Computed values

- Y₂SiSe (I4₁/amd, No. 141): r2SCAN bulk modulus 73 GPa
- LaBi₂O₄Cl (P4/mmm, No. 123): r2SCAN bulk modulus 70 GPa
- NiSeO₄ (nickel selenate) (Cmcm, No. 63): r2SCAN+U bulk modulus 83 GPa
- InPbTe (R-3m, No. 166): rVV10 bulk modulus 24 GPa
- TaAg₅ (C2/m, No. 12): PET-OMat-S (machine-learned potential) bulk modulus 108 GPa
- Ti₂FeNiBi₂ (I-42d, No. 122): r2SCAN bulk modulus 95 GPa
- Zr₂AgZn (P4/mmm, No. 123): r2SCAN bulk modulus 109 GPa
- Sc2Ti3Sn3 (P63/mcm): r2SCAN bulk modulus 85 GPa
- BaPd(SeO₃)₂ (C2/c, No. 15): r2SCAN bulk modulus 42 GPa
- PdCu₅Si₂ (Immm, No. 71): r2SCAN bulk modulus 163 GPa
- Na2Tl2Se5S (Cm): PBEsol bulk modulus 18 GPa
- SrCr₂(SeO₃)₄ (P2/m, No. 10): r2SCAN+U bulk modulus 60 GPa
- ScPtCu₂ (P4/mmm, No. 123): SevenNet-0 (machine-learned potential) (remark: doubtful: it relaxed to a cell whose proportions differ from the given one's by over 8%) bulk modulus 110 GPa
- Zr2PbC (P63/mmc): r2SCAN bulk modulus 125 GPa
- MnPd2Pt (P4/mmm): r2SCAN bulk modulus 181 GPa
- SrY3Zn4 (P4/mmm): r2SCAN bulk modulus 54 GPa
- Pb₃C₂Ge (Imm2, No. 44): MACE-MPA-0 (machine-learned potential) bulk modulus 60 GPa
- NiRuZnGa (Pmmm): r2SCAN bulk modulus 196 GPa
- Sr₃AlSb₃ (Cmce, No. 64): r2SCAN+rVV10 bulk modulus 39 GPa; vs measured: bulk modulus = 34.2 GPa (speed of sound)
- InSb₂Se (Pm, No. 6): r2SCAN+rVV10 bulk modulus 39 GPa
- LaMgPtGe2 (I-4m2): r2SCAN bulk modulus 100 GPa
- ordered Mg₀.₂Zn₀.₈S₀.₂Te₀.₈ (I-4, No. 82): PBEsol bulk modulus 51 GPa
- CrNiPt2 (P4/mmm): r2SCAN bulk modulus 219 GPa
- Y3Rh7P4 (C2/m): r2SCAN bulk modulus 175 GPa
- VCoIrGa (F-43m): r2SCAN bulk modulus 230 GPa
- Mg₂RhGe (P6₃/mmc, No. 194): r2SCAN bulk modulus 96 GPa
- TiPt₅ (Cmmm, No. 65): r2SCAN bulk modulus 257 GPa
- LaIr₂Ga₂ (I4/mmm, No. 139): r2SCAN bulk modulus 128 GPa
- ordered Cd₀.₅Zn₀.₅As₂ (Cc, No. 9): r2SCAN bulk modulus 55 GPa
- YTiSi₂O₇ (C2, No. 5): MACE-MPA-0 (machine-learned potential) bulk modulus 125 GPa
- ordered Mg₀.₂Zn₀.₈S (P3m1, No. 156): r2SCAN+rVV10 bulk modulus 76 GPa
- LaRhS₃ (Pnma, No. 62): r2SCAN bulk modulus 100 GPa